| Compound | Symmetry | Functional | Result |
|---|---|---|---|
| MnFe₂TcO₆ | Pc | r2SCAN+U | unit-cell volume 216.4 Å³; number of atoms in the cell 20 |
| AlGaTe₂ | Cm | HSE06+D3 | unit-cell volume 752.1 Å³; number of formula units Z 6 |